Computed values

crystal  symmetry  system  theory  remark  work function [eV]
D03 TaW3 (111) surface  -  W-terminated, with W and W beneath  DFT (r2SCAN)  -  4.3
IrGe4 (10-12) surface  P3121, #152  -  DFT (r2SCAN)  -  4.6
IrNiCuAl  F-43m  (110) surface, 6.2 Å film  hybrid DFT (HSE06)  doubtful: the cell's symmetry or starting geometry may have kept it from a lower structure  4.9
ScPdGa  Pnma  (210) surface  DFT (r2SCAN)  -  3.8